Crystal	System	Functional	Seebeck coefficient S at T = 600 K and doping concentration 1e+18 cm⁻³ [μV/K]	Seebeck coefficient S at T = 600 K and doping concentration 1e+19 cm⁻³ [μV/K]	Seebeck coefficient S at T = 600 K and doping concentration 1e+20 cm⁻³ [μV/K]
ilmenite-type magnesium metagermanate	n-type carriers	r2SCAN+SOC	-452	-259	-97